crystal & space group & functional & result \\
\hline
stannite ZnCu$_2$GeTe$_4$ & - & BEEF-vdW & unit cell volume 462.1 Å³; number of atoms in the cell 16; volume per atom 28.88 Å³ \\
orthorhombic PtSrLi & #62 & r2SCAN & volume of the conventional unit cell 270.2 Å³; number of atoms in the cell 12 \\